Computed values

PET-OMAD-S (machine-learned potential) predicts that B1-MoN (space group Fm-3m) has a total energy with respect to the NiAs structure type of 394.3 meV/atom.